Calculated properties

PBEsol predicts that Au2Na4CSe (Amm2, no. 38) has a unit cell volume of 322.9 Å³ and a number of formula units Z of 2.
PET-OMat-S+D3(BJ) (machine-learned potential) predicts that downeyite (SeO2) has a cell volume V of 360.9 Å³ and a number of atoms in the cell of 24.
PBEsol gives Co2Fe8Si (C2/m, no. 12) a unit-cell volume (Z = 2) of 238.6 Å³.
r²SCAN predicts that PdSi26C27 (F-43m, no. 216) has a conventional cell volume (Z = 4) of 2257 Å³.